Simulation summary

Crystal & Space group & Functional & max. atomic-sphere spin moment m$_{s}$ [μB] & Energy change from the most favourable altermagnetic order to the most favourable competing order [meV per magnetic atom] \\
\hline
Ba$_{2}$LaMnSe$_{5}$ & Cmc2$_{1}$ & r²SCAN+rVV10 & 3.82 & -21 \\